First-principles data

Task: estimate the PET-OMat-S (machine-learned potential) result for Au6 Bi3 In2 Sb1 [Pm].
Answer: conventional cell volume 299.8 Å³ and number of atoms in the cell 12

Task: estimate the MACE-MPA-0+D3(BJ) (machine-learned potential) result for Al1 Sb1 [F-43m].
Answer: conventional cell volume (8 atoms) 231.4 Å³ and volume per atom 28.93 Å³